Simulation summary

According to r2SCAN shifted to the HSE06 gap, La₃SiO₂N₃ (Fmm2) has a refractive index n (λ → ∞) of 2.42, an electronic part of the relative permittivity (εel) of 5.87, a n(589 nm) of 2.53, a long-wavelength birefringence of 0.030, a birefringence at a wavelength of 589 nm of 0.031 and a photon energy hν at the 1 per micron onset of direct absorption of 3.16 eV.
According to r2SCAN shifted to the HSE06 gap, Bi₂ZnO₄ (P4₂/mbc) has a refractive index n (λ → ∞) of 2.18, an electronic part of the relative permittivity (εel) of 4.75, a n(589 nm) of 2.26, a long-wavelength birefringence of 0.018, a birefringence at a wavelength of 589 nm of 0.023 and an Abbe number Vd of 19.
According to r2SCAN+rVV10 shifted to the HSE06 gap, CrZr₆I₁₂ (R3̄) has a refractive index n (λ → ∞) of 2.69, an electronic part of the relative permittivity (εel) of 7.22, a n(589 nm) of 3.10, a long-wavelength birefringence of 0.024, a birefringence at a wavelength of 589 nm of 0.072 and a photon energy hν at the 1 per micron onset of direct absorption of 1.77 eV.
According to r2SCAN shifted to the HSE06 gap, YSeF (P6₃/mmc) has a refractive index n (λ → ∞) of 2.22, an electronic part of the relative permittivity (εel) of 4.91, a n(589 nm) of 2.34, a long-wavelength birefringence of 0.123, a birefringence at a wavelength of 589 nm of 0.129 and an Abbe number Vd of 13.